formula; space group; theory; volume of the unit cell (32 atoms) [Å³]
F₆RbTc; Fm3̄m, cubic; DFT-r2SCAN; 818.5